We ran HSE06 on In₅As₃S₃ (Pmm2, orthorhombic) and found that its computed bandgap energy is 1.00 eV.

We ran r²SCAN+D4 on Y5ZrN4F4 (R-3m) and found that its computed bandgap energy is 0.00 eV.

We ran HSE06 on Ag2CoSnS4 (I-4) and found that its computed bandgap energy is 1.83 eV.

We ran HSE06 on HfPtCuIn (110) (F-43m, cubic) (6.8 Å film) and found that its computed bandgap energy is 0.00 eV.

In experiments on HfSiO4 (amorphous), the band gap is 6.0 eV. We ran PBE0 on zircon-type HfSiO₄ and found that its computed bandgap energy is 8.01 eV.

When Sc₇Ga₅Ge₆O₃₀ (P1, triclinic) is calculated with r²SCANh, the computed bandgap energy is 4.91 eV.

When Ta₂ZrMoP₄ (Pmm2, orthorhombic) is calculated with HSE06, the computed bandgap energy is 0.00 eV.

We ran HSE06 on BaPtIn₃ (100) (P4/nmm, tetragonal) (4.8 Å film) and found that its computed bandgap energy is 0.00 eV.

When Mg₂Mn₃VS₈ (C2/m, monoclinic) is calculated with HSE06, the computed bandgap energy is 0.75 eV.

We ran GW (G0W0 from r²SCAN) on CaGeO₃ wollastonite and found that its computed bandgap energy is 6.58 eV.

We ran HSE06 on Li₂FeCl₄ (Imma, orthorhombic) and found that its computed bandgap energy is 3.98 eV.

We ran r²SCAN+rVV10 on Pr4BiPdSe3 (Amm2) (remark: 4f levels left out) and found that its computed bandgap energy is 0.00 eV.

When Cu2HgSnS2Se2 (Fmm2) is calculated with HSE06, the computed bandgap energy is 0.61 eV.

When NaRhS₂ (P-3m1, trigonal) (-1% uniaxial strain along [11-20]) is calculated with HSE06, the computed bandgap energy is 2.09 eV.

We ran optPBE-vdW on Ti₃Te₂ (I4/mmm, tetragonal) (on the lattice of Hf3Te2) and found that its computed bandgap energy is 0.00 eV.

We ran M06-SX on Cd₅HgS₃Te₃ (Cm, monoclinic) (-1.6% biaxial strain in the (001) plane) and found that its computed bandgap energy is 1.11 eV.

We ran r2SCAN on FeNi₃S₄ (P-43m, cubic) (+1% biaxial strain in the (001) plane) and found that its computed bandgap energy is 0.00 eV.

We ran r²SCAN+rVV10 on HfCl₄ (P2/c, monoclinic) and found that its computed bandgap energy is 4.31 eV.

When AgVO3 (Cmcm) is calculated with HSE06, the computed bandgap energy is 2.41 eV.

We ran HSE06 on Fr₃NaBrCl₃ (Amm2, orthorhombic) and found that its computed bandgap energy is 4.93 eV.

When Cs₄TlBi₃ (Pmm2, orthorhombic) is calculated with HSE06, the computed bandgap energy is 0.00 eV.

When Nb₃Co₂Cu (P-3m1, trigonal) (+1% uniaxial strain along [11-20]) is calculated with HISS, the computed bandgap energy is 0.00 eV.

We ran HSE06 on a random alloy of Ba3V0.7Nb1.3O8 (R-3m) and found that its computed bandgap energy is 5.56 eV.

We ran HSE06 on Ca₃Al₂P₄ (C2/c, monoclinic) and found that its computed bandgap energy is 1.92 eV.